full-Heusler AlMn2Ti
functional: r2SCAN
remark: doubtful
unit-cell volume: 214.7 Å³
number of formula units Z: 4

Nb2WTiSi4 (Pmm2)
functional: HSE12
unit-cell volume: 121.1 Å³
number of formula units Z: 1

TiHfSe4 (C2/m, monoclinic)
functional: optPBE-vdW
unit-cell volume: 296.3 Å³
number of formula units Z: 2
volume per atom: 24.69 Å³

SnGeI4 (P2/m)
functional: rVV10
unit-cell volume: 235.6 Å³
number of atoms in the cell: 6
volume per atom: 39.27 Å³

Fe2VC (Pna2_1, orthorhombic)
functional: PBEsol
unit-cell volume: 148.1 Å³
number of atoms in the cell: 16

PtCoFe2 (Fm-3m, cubic)
functional: r2SCAN
unit-cell volume: 207.7 Å³
number of atoms in the cell: 16

CaMg3O4 (Cmmm)
functional: PBEsol
unit-cell volume (Z = 2): 167.2 Å³

SnZr2Sr3O9 (Cmmm, orthorhombic)
functional: r2SCAN
unit-cell volume: 419.2 Å³
number of atoms in the cell: 30

Zn3CdSe3Te (Cm, monoclinic)
functional: PBEsol
unit-cell volume: 401.4 Å³
number of atoms in the cell: 16

ScBr2Cl (P1, triclinic)
functional: rVV10
unit-cell volume (8 atoms): 230.6 Å³
volume per atom: 28.82 Å³

NbSiO4 (I4_1/amd, tetragonal)
functional: r2SCAN
unit-cell volume: 256.3 Å³
number of atoms in the cell: 24

TaSnO2N (P-1, triclinic)
functional: rev-vdW-DF2
unit-cell volume: 167.0 Å³
number of atoms in the cell: 10
volume per atom: 16.70 Å³

Re3NbSe6Te2 (P3m1, trigonal)
functional: rev-vdW-DF2
unit-cell volume (Z = 1): 259.4 Å³
volume per atom: 21.62 Å³

Li3SeH (Pm-3m)
functional: SG4
unit-cell volume (Z = 1): 59.10 Å³

CuKAs (P6_3/mmc, hexagonal)
functional: r2SCAN
unit-cell volume: 147.9 Å³
number of atoms in the cell: 6

Cu2SiS3 (Cmc2_1, orthorhombic)
functional: PET-OMAD-S (machine-learned potential)
unit-cell volume: 409.1 Å³
number of formula units Z: 4

AlMgCaF7 (Imma, orthorhombic)
functional: r2SCAN
unit-cell volume: 490.4 Å³
number of formula units Z: 4

Sr2P (R-3m, rhombohedral)
functional: rev-vdW-DF2
unit-cell volume (hexagonal axes, 9 atoms): 374.1 Å³
volume per atom: 41.57 Å³

Ca2Pt(OH)2S2 (C2/m)
functional: r2SCAN
unit-cell volume (18 atoms): 316.3 Å³

LuSb3O9 (P2_1/m, monoclinic)
functional: r2SCAN
unit-cell volume: 312.3 Å³
number of formula units Z: 2

Pt2B (P4/mmm, tetragonal)
functional: MS-B86bl
unit-cell volume (3 atoms): 38.27 Å³

ScZrRh2 (Fm-3m)
functional: PET-OMAD-S (machine-learned potential)
unit-cell volume (16 atoms): 267.7 Å³

Sn3InN (Pm-3m)
functional: r2SCAN
unit-cell volume: 111.2 Å³
number of formula units Z: 1

WMoTe4 (P-6m2, hexagonal)
functional: LDA
unit-cell volume: 144.2 Å³
number of formula units Z: 1

chalcopyrite CuTlTe2
functional: r2SCAN
unit-cell volume (16 atoms): 503.4 Å³
volume per atom: 31.46 Å³

ZrHfO4 (P2_1/m, monoclinic)
functional: PBE
unit-cell volume (12 atoms): 136.6 Å³

Ir7Zr (Fm-3m, cubic)
functional: PET-OMat-S (machine-learned potential)
unit-cell volume (Z = 4): 482.8 Å³

MnZr6Sb2 (P-62m, hexagonal)
functional: r2SCAN
unit-cell volume: 196.5 Å³
number of formula units Z: 1

ScSeO (P-1, triclinic)
functional: r2SCAN
unit-cell volume: 104.4 Å³
number of atoms in the cell: 6

Y4CBiSb (Cmcm, orthorhombic)
functional: HSE06
unit-cell volume: 728.4 Å³
number of atoms in the cell: 28
volume per atom: 26.01 Å³

La3B2 (P-31m)
functional: r2SCAN
unit-cell volume (20 atoms): 521.0 Å³

KSbO3 (R-3, rhombohedral)
functional: PBE
unit-cell volume (hexagonal axes): 483.1 Å³
number of formula units Z: 6